Formula; Space group; System; Method; Remark; Result
Mn3P; No. 82; point defect v_{P}[0], P-rich limit; DFT-r2SCAN; -; "defect formation energy (no ionic relaxation) 2.92 eV; net moment change 1.1 μ_B"
LaNbO4; I41/a; neutral Nb vacancy, Nb-rich; DFT-r2SCAN; ends as O on Nb's site beside a vacancy of O; "defect formation energy (no ionic relaxation) 18.73 eV; net moment change 1 μ_B"
barium zinc niobate; No. 164; point defect v_{O}[0], under O-rich conditions, 6i site with fractional coordinates 0.17, 0.83, 0.68; DFT-r2SCAN; -; "defect formation energy (no ionic relaxation) 6.46 eV; net moment change 0.0 μ_B"
AgZnAsS3; No. 9; point defect v_{Zn}[0], Zn-rich limit; DFT-r2SCAN; -; defect formation energy (no ionic relaxation) 3.86 eV
Bi8Se3; No. 166; point defect v_{Se}[0], Se-rich growth conditions, 6c site at fractional coordinates (0, 0, 0.28); r2SCAN+rVV10; ends as Bi on Se's site beside a vacancy of Bi; "defect formation energy (no ionic relaxation) 2.40 eV; net moment change 0.0 μ_B"
SrAu2In2; No. 62; point defect v_{Au}[0], Au-rich growth conditions, 4c site at fractional coordinates (0.41, 0.25, 0.48); DFT-r2SCAN; -; defect formation energy (no ionic relaxation) 1.24 eV
Tb2Au2In; No. 127; point defect v_{Tb}[0], Tb-rich limit; DFT-r2SCAN; -; defect formation energy (no ionic relaxation) 3.31 eV
Y2Si3O3N4 melilite; -; point defect v_{O}[0], O-rich growth conditions, 2c site at fractional coordinates (0, 0.5, 0.82); DFT-r2SCAN; -; "defect formation energy (no ionic relaxation) 6.37 eV; net moment change 0.0 μ_B"
Sr2Co2O5; No. 46; point defect v_{O}[0], O-rich growth conditions, 8c site at fractional coordinates (0.0, 0.75, 0.25); r2SCAN+U; -; "defect formation energy (no ionic relaxation) 2.63 eV; net moment change -1.7 μ_B"
ErCoSi2; No. 63; point defect v_{Co}[0], Co-rich limit; DFT-r2SCAN; -; "defect formation energy (no ionic relaxation) 1.41 eV; ΔM_tot (excluding 4f moments) 0.0 μ_B"